Computed values

Within PBEsol, Pt₅Co₂Fe (Imma) is found to have an atomic volume of 14 Å³ per atom.

Sc4SbS3 (Cmmm) was studied in r2SCAN, where its G-modulus equals 56 GPa and its Young's modulus equals 141 GPa.

Within r2SCAN, BaNb8O14 (Pbam) (at 300 K) is found to have a κL,a of 5.4 W/(m·K), a lattice thermal conductivity along the b axis of 6.3 W/(m·K) and a phonon thermal conductivity parallel to c of 7.9 W/(m·K).

InCuBaSe₃ (Cmcm) (T = 300 K) was studied in r2SCAN+rVV10, where its cubic force at classical thermal amplitudes (% of harmonic) equals 27, its percent 4-phonon contribution to τ⁻¹ of heat-carrying phonons equals 8 and its coherences' conductivity κC as a percentage of total lattice thermal conductivity equals 19.